Computed values

| Compound | Space group | Case | experiment | Functional | Result |
|---|---|---|---|---|---|
| SnSi7 | P-43m | - | - | PET-OMAD-S (machine-learned potential) | longitudinal speed of sound in a polycrystal 6.661 km/s; transverse speed of sound in a polycrystal 3.690 km/s; elastic Debye temperature 439.7 K |
| Cr3Si | Pm-3n | - | Cr3Si (Pm-3n): Debye temperature 439 K (film, Bloch-Grüneisen fit with parallel resistor, resistivity fit) | PET-OMAD-S (machine-learned potential) | longitudinal speed of sound in a polycrystal 8.124 km/s; transverse speed of sound in a polycrystal 4.776 km/s; elastic Debye temperature 705.9 K |
| HfPtSi | F-43m | - | - | PET-OMat-S (machine-learned potential) | longitudinal speed of sound in a polycrystal 4.844 km/s; transverse speed of sound in a polycrystal 2.510 km/s; elastic Debye temperature 314.3 K |
| tetragonal ScInN2 (scandium indium nitride) | P-4m2 | ε_biax = +1% in the (001) plane | - | PBEsol | longitudinal speed of sound in a polycrystal 6.112 km/s; transverse speed of sound in a polycrystal 2.901 km/s; elastic Debye temperature 395.6 K |
| rock-salt NaCl | Fm-3m | - | longitudinal speed of sound 4.5 km/s (halite, isotropic polycrystal average), Debye temperature 281 K (298 K, calorimetric, room temperature fit) | LAK | longitudinal speed of sound in a polycrystal 5.293 km/s; elastic Debye temperature 370.5 K |
| cubic sodium trifluorozincate | Pm-3m | - | - | PET-OMAD-S (machine-learned potential) | longitudinal speed of sound in a polycrystal 5.702 km/s; transverse speed of sound in a polycrystal 2.871 km/s; elastic Debye temperature 410.5 K |
| antiperovskite PbSr3O | - | - | - | PBEsol | longitudinal speed of sound in a polycrystal 4.016 km/s; transverse speed of sound in a polycrystal 2.508 km/s; elastic Debye temperature 274.4 K |
| cubic In4Sb3P | P-43m | - | - | PET-OMAD-S (machine-learned potential) | longitudinal speed of sound in a polycrystal 3.641 km/s; transverse speed of sound in a polycrystal 1.884 km/s; elastic Debye temperature 197.6 K |